Simulation summary

We ran HISS+SOC on ZrVSb in I4/mmm and found that its unit cell volume (12 atoms) is 229.5 Å³.